## BaCaSe2 (space group P4/mmm)
PBEsol results
average linear thermal expansion coefficient at 300 K: 17.71 10⁻⁶/K
Gruneisen gamma at 300 K: 1.817
isobaric heat capacity C_p at T = 300 K: 100.00 J/(mol K)
entropy (298.15 K): 172.04 J/(mol K)

## Al4As2BaO12 (space group I4/m, tetragonal)
r2SCAN results
C_V,m at 50 K: 25 J/(mol K)
C_V,m at 100 K: 80 J/(mol K)
C_V,m at 200 K: 218 J/(mol K)
C_V,m at 298 K: 314 J/(mol K)
C_V,m at 600 K: 422 J/(mol K)
C_V,m at 1000 K: 454 J/(mol K)

## amorphous cobalt-gallium-boron (85 at.% Co, 5 at.% Ga and 10 at.% B)
r2SCAN results
remark: a learned potential made the glass; some cells are partly ordered
vibrational contribution to the entropy at 300 K: 3.36 k_B per atom
E_ZPE: 41.7 meV atom⁻¹

## Ag2CaSe2 (space group P-3m1, trigonal)
r2SCAN results
entropy (298.15 K): 219.55 J/(mol K)

## ScNbFe4 (space group F-43m)
r2SCAN results
convex hull distance ΔE_hull: 7 meV atom⁻¹
atomization energy per atom: 4.96 eV/atom
electronic density of states at the Fermi level N(E_F): 0.70 per eV per atom
Sommerfeld parameter γ from the bare DOS at E_F: 9.96 mJ/(mol K²)
crystal density: 7.10 g/cm³

## Ga4PdSr (space group Cmcm, orthorhombic)
r2SCAN results
convex hull distance ΔE_hull: 90 meV atom⁻¹
atomization energy per atom: 3.37 eV/atom
electronic density of states at the Fermi level N(E_F): 0.33 per eV per atom
Sommerfeld parameter γ from the bare DOS at E_F: 4.62 mJ/(mol K²)
crystal density: 6.67 g/cm³

## Sr2Ca3Sb4 (space group P21/c)
r2SCAN+rVV10 results
C_V,m at 50 K: 102.6 J/(mol K)
C_V,m at 100 K: 174.6 J/(mol K)
C_V,m at 200 K: 209.7 J/(mol K)
C_V,m at 298 K: 217.8 J/(mol K)
C_V,m at 600 K: 222.3 J/(mol K)
C_V,m at 1000 K: 224.1 J/(mol K)

## CuGaZr (space group P-6m2, hexagonal)
r2SCAN results
convex hull distance ΔE_hull: 0.0 meV atom⁻¹
atomization energy per atom: 4.65 eV/atom
electronic density of states at the Fermi level N(E_F): 0.24 per eV per atom
Sommerfeld parameter γ from the bare DOS at E_F: 1.71 mJ/(mol K²)
crystal density: 7.53 g/cm³